formula  space group  case  theory  result
Be17Hf2  P6_3/mmc  -  r²SCAN  mean Bader atomic volume of hafnium 14.1 Å³; mean Bader atomic volume of beryllium 4.8 Å³
K3FeSe3  P21/c  -  r2SCAN+rVV10 shifted to the HSE06 gap  RI at 589 nm (along b) 2.32; refractive index at 589 nm for light polarized almost perpendicular to the bc plane 2.33; n (λ = 589 nm, E at 6° to c) 2.51
Cs2PbSb2  Ibam  -  PET-OMat-S (machine-learned potential)  cell volume per atom 50.9 A^3/atom
NiCo3Mn3Li2Ge3  Imm2  -  r²SCAN  cell volume per atom 11.9 A^3/atom
monoclinic niobium ditelluride  C2/m  T/K = 300  r2SCAN+rVV10  median group velocity of heat-carrying phonons along the direction of lowest thermal conductivity 0.99 km s⁻¹; median lifetime of heat-carrying phonons along the direction of lowest thermal conductivity 46 ps
Pt4ZrLa2Ge3  P-4m2  -  r²SCAN  La 5d PDOS at E_F (states/eV/La atom) 0.72; La 4f PDOS at E_F (states/eV/La atom) 0.12; Zr 4d PDOS at E_F (states/eV/Zr atom) 1.17; Pt 5d PDOS at E_F (states/eV/Pt atom) 0.33; Ge 4s PDOS at E_F (states/eV/Ge atom) 0.062; Ge 4p PDOS at E_F (states/eV/Ge atom) 0.40
SnRb3S3  C2/m  -  r2SCAN+rVV10  electric field gradient V_zz at Sn -4.86 ×10²¹ V/m²; EFG asymmetry parameter η at the Sn site 0.06
Ca4SbPO  I4mm  T/K = 300  r²SCAN  lattice contribution to the thermal conductivity parallel to a 3.0 W/(m·K); b-direction phonon thermal conductivity k_ph 3.0 W/(m·K); κ_lat (c axis) 2.3 W/(m·K)
CoCu2Al4  Cmmm  -  PET-OMat-S (machine-learned potential)  polycrystalline shear modulus in the Voigt-Reuss-Hill approximation 76.39 GPa; modulus of elasticity (Hill average) 189.7 GPa; Voigt-Reuss-Hill Poisson ratio ν_VRH 0.241; longitudinal wave velocity of the polycrystalline aggregate 6.678 km s⁻¹; polycrystalline transverse sound velocity 3.898 km s⁻¹; elastic Debye temperature θ_D 535.7 K
Cd2Rb2SeS2  C2/m  -  r2SCAN+rVV10  hole eff. mass (b direction) 0.44 m_0; effective mass of holes at 3° to the a-axis 6.8 m_0; m_h at 3° to the (001) plane normal 49 m_0
Ti3NTe  Cmcm  -  r²SCAN  density of states at the Fermi energy 0.77 per eV per atom
Pt2BaS4  P2_1/m  T/K = 600  r²SCAN  lattice contribution to the thermal conductivity parallel to a 1.4 W/(m·K); b-direction phonon thermal conductivity k_ph 2.1 W/(m·K); κ_lat (c axis) 0.91 W/(m·K)